DFT results

Task: estimate the DFT (PBEsol) result for MgCo<sub>5</sub>Ga<sub>4</sub> [P4/mmm].
Answer: volume of the unit cell 117.8 Å³ and number of formula units Z 1

Task: estimate the r2SCAN meta-GGA result for Zr<sub>5</sub>Ru<sub>4</sub>Rh [P4/mmm].
Answer: unit-cell volume (10 atoms) 173.6 Å³

Task: estimate the PET-OMat-S (machine-learned potential) result for LiSnP [P6<sub>3</sub>mc].
Answer: unit cell volume (6 atoms) 123.9 Å³ and volume per atom 20.65 Å³

Q: What does DFT (PBE) give for In<sub>3</sub>AlN<sub>4</sub> [Pmm2]?
A: The volume of the unit cell is 116.5 Å³, the number of formula units Z is 1 and the volume per atom is 14.56 Å³.

Task: estimate the r2SCAN meta-GGA result for Tl<sub>5</sub>Si<sub>2</sub> [R-3m].
Answer: unit-cell volume (hexagonal axes, 21 atoms) 584.2 Å³

Task: estimate the r2SCAN+rVV10 result for CsOH [Cmc2<sub>1</sub>].
Answer: conventional cell volume (Z = 4) 213.8 Å³

Task: estimate the PET-OMat-S (machine-learned potential) result for CsBeBrCl<sub>2</sub> [Cc].
Answer: unit cell volume 689.6 Å³ and number of formula units Z 4

Task: estimate the rev-vdW-DF2 result for WMoS<sub>4</sub> [Pmmn].
Answer: volume of the conventional unit cell 215.0 Å³, number of formula units Z 2 and volume per atom 17.92 Å³

Task: estimate the MACE-MPA-0 (machine-learned potential) result for CsSrSb<sub>2</sub>As<sub>2</sub> [Pm].
Answer: unit cell volume (6 atoms) 204.1 Å³

Q: What does HSE06 hybrid DFT give for Ac<sub>3</sub>UO<sub>7</sub> [Cmcm]?
A: The volume of the conventional unit cell (Z = 4) is 767.8 Å³.

Task: estimate the HSE06 hybrid DFT result for YCu3Al2 [P6/mmm].
Answer: unit-cell volume (6 atoms) 96.38 Å³

Task: estimate the HSE06+D3 result for Zn2Al2Se5 [P-3m1].
Answer: unit-cell volume (9 atoms) 201.8 Å³

Q: What does DFT (PBEsol) give for Hf<sub>7</sub>AlC<sub>2</sub>N<sub>2</sub> [Pmm2]?
A: The volume of the unit cell is 180.2 Å³ and the number of atoms in the cell is 12.

Task: estimate the rev-vdW-DF2 result for trigonal Se [P3121] (remark: doubtful: it relaxed to a cell whose proportions differ from the given one's by over 8%).
Answer: cell volume V 75.66 Å³ and number of atoms in the cell 3

Q: What does r2SCAN+D3(BJ) give for GaAlAsSb [Pmm2]?
A: The cell volume V is 102.1 Å³, the number of formula units Z is 1 and the volume per atom is 25.52 Å³.

Q: What does MACE-MPA-0+D3(BJ) (machine-learned potential) give for ScHOSe [P21/m]?
A: The cell volume (Z = 2) is 111.8 Å³ and the volume per atom is 13.97 Å³.